DFT results

[BLYP] Ti₄TaSiGe₆ [P2]: unit cell volume (Z = 1) = 208.0 Å³, volume per atom = 17.33 Å³
[r²SCAN+rVV10] SrGa₂Te₄ [I-4]: unit cell volume = 475.9 Å³, number of atoms in the cell = 14
[r²SCAN+rVV10] SnBr₂ [P6₃/m]: unit cell volume = 571.5 Å³, number of atoms in the cell = 18, volume per atom = 31.75 Å³
[LDA] Cs₂NaFeF₆ [Fm-3m]: unit cell volume = 609.9 Å³, number of atoms in the cell = 40, volume per atom = 15.25 Å³
[LDA] AuGaSSe [P6₃mc]: unit cell volume = 169.6 Å³, number of atoms in the cell = 8, volume per atom = 21.20 Å³
[r²SCANh] Fr₂MoAgI₆ [Fm-3m]: unit cell volume (Z = 4) = 1627 Å³
[MACE-MPA-0 (machine-learned potential)] ScHfZrTi₅ [Amm2]: unit cell volume = 307.7 Å³, number of formula units Z = 2
[r²SCAN] MgGa₆SiO₁₂ [R-3]: unit cell volume (hexagonal axes) = 581.4 Å³, number of formula units Z = 3
[r²SCAN] ScPt₂Cd [Fm-3m]: unit cell volume (Z = 4) = 277.0 Å³
[r²SCAN] Hf₄CO [I4₁md]: unit cell volume = 377.9 Å³, number of formula units Z = 4
[r²SCAN] PrRuSnH₂ [P6₃/mmc]: unit cell volume = 155.2 Å³, number of atoms in the cell = 10
[r²SCAN] ScAlTiO5 [P21/c]: unit cell volume (Z = 4) = 330.6 Å³